Simulation summary

1. double perovskite NaLa2RuO6: r²SCAN vibrational free energy at 50 K 58 meV per atom, vibrational free energy at 100 K 56 meV per atom, vibrational free energy at 200 K 45 meV per atom, vibrational free energy at 298 K 26 meV per atom, vibrational free energy at 600 K -70 meV per atom, vibrational free energy at 1000 K -254 meV per atom
2. Er3Si5 deposited on 3C-SiC(001): r²SCAN γ_int 1.82 J/m^2
3. Y10Ga3Sb3 in P-62m, (0001) surface, ending in 2 Y over Y3Ga3 and, on the other side, ending in Y3Sb3 over 2 Y: r²SCAN mean E_surf 0.92 J/m^2, mean tensile surface stress τ (in-plane average) 0.8 N/m
4. TaMoCo6 in P-6m2, no. 187: r²SCAN magnetic moment per atom 0.00 μB/atom
5. Sc3AlN4 in Pm-3m, no. 221, at p = 20 GPa: r²SCAN volume 10.0 Å³ per atom
6. ZrTaCu2Ge4 in P4mm: r²SCAN formation energy from the elements -0.34 eV/atom
7. Fe2Ga3 in P-3m1, no. 164, (11-20) surface plane, top layer Fe2Ga3, then Fe2Ga3: r²SCAN surface formation energy 1.35 J/m^2
8. Y4TiO4Se4 in C2/m, no. 12, missing oxygen atom, 4i site at (0.32, 0, 0.59): r2SCAN with HSE06 band edges (remark: further charges may be stable; By its imaginary polar vibration the perfect crystal would distort at 0 K, and these numbers are for the undistorted form) (+/2+) double donor level above the valence band 1.18 eV, (+/2+) double donor level below the conduction band 0.01 eV, (0/+) donor level above the valence band 1.19 eV, (0/+) donor level below the conduction band 0.00 eV
9. 1T-Ta2CS2 in P-3m1, sheet, 2 layers: r2SCAN+D3(BJ) cleavage energy 0.51 J/m^2
10. Al5P3Bi2 in R3m, no. 160, lattice fixed to that of Al5P3Sb2: PET-OMat-S (machine-learned potential) min. optical phonon freq. at Γ (imag. as negative) 21.60 cm-1
11. Ta7Mo5 in Cmmm, no. 65: r²SCAN bulk modulus K 230 GPa
12. BaCu2O2 in I41/amd, +6.75% shear strain between [001] and [100]: GGA-PBEsol min. optical phonon freq. at Γ (imag. as negative) 45.65 cm-1
13. Sr2FeF6 in P21/c, no. 14, at 300 kelvin: r2SCAN+U phonon thermal conductivity 1.6 W/m·K, isotopically pure κph 1.6 W/m·K, κ_lat (grain size 100 nm) 1.4 W/m·K, lattice heat diffusivity 0.65 mm²/s, volumetric specific heat at constant volume 2.46 MJ/(m³ K), Cv-weighted anharmonic phonon linewidth as % of frequency 5.0
14. Ti4MoIr5 in P4/mmm, no. 123: r²SCAN electric field gradient Vzz at Mo 2.41 ×10²¹ V/m², asymmetry parameter η of the Mo EFG tensor 0.00, magnitude of the Mo quadrupole coupling constant 1.28 MHz, frequency of the uppermost Mo NQR line 0.385 MHz
15. SrPtZn4 in P-6m2: r²SCAN ρ 8.23 g/cm3, formation energy with respect to competing phases 44 meV per atom, cohesive energy per atom 2.67 eV/atom, density of states at the Fermi energy 0.51 per eV per atom
16. Ca3IrIn3Sn2 in P-62m, no. 189, (11-20) surface plane, top layer 2 In, then IrSn2 and, on the other side, top layer In, then 2 Ca: r²SCAN mean E_surf 0.75 J/m^2, mean tensile surface stress τ (in-plane average) 0.5 N/m
17. LaIrCoO6 in P312, no. 149, at p = 8 GPa: r²SCAN magnetic moment per atom 0.33 μB/atom
18. ZrSe3 in P21/m, no. 11, (100) surface plane, top layer Se, then Se and Zr, from the bulk band edges: r2SCAN+rVV10 surface electron affinity χ 4.63 eV
19. TiRhAu in Cmcm, no. 63: r²SCAN plasma frequency ωp 3.62 eV, rms electron group velocity at EF 3.67 ×10⁵ m/s, figure of merit ρ0λ 15.4 ×10⁻¹⁶ Ω m², lowest Drude plasma frequency 2.93 eV, maximum plasma frequency 4.09 eV, resistivity–mean free path product along the best axis 13.4 ×10⁻¹⁶ Ω m²
20. KHoBeF6 in P21/m, no. 11: r²SCAN m*_DOS (electrons) 0.64 m0, effective density of states in the conduction band at 300 K 1.3e+19 per cm³, splitting between the lowest and second-lowest conduction bands 0.72 eV, hole effective mass mp* 8.9 m0, hole DOS mass mdh 7.1 m0, effective DOS Nv (T = 300 K) 4.7e+20 per cm³
21. VMn2Ru in F-43m, no. 216: r²SCAN formation energy from the elements -0.17 eV/atom
22. C3H11IN2 in P21/c, no. 14: r2SCAN+rVV10 average Bader charge of C 0.22 e, average Bader charge of H 0.21 e, average Bader charge of N -1.15 e, average Bader charge of I -0.71 e
23. In(IO3)3 in P63, no. 173, at 600 kelvin: r²SCAN wavenumber below which modes carry 50% of the heat in a polycrystal with 100 nm grains 30 cm-1, wavenumber below which modes carry 90% of the heat in a polycrystal with 100 nm grains 217 cm-1
24. AgCuInGaTe4 in I-4, no. 82: r2SCAN's bands fitted to HSE06's (with spin-orbit coupling) band-gap energy of the bands employed, from HSE06 with spin-orbit coupling (SOC) 0.85 eV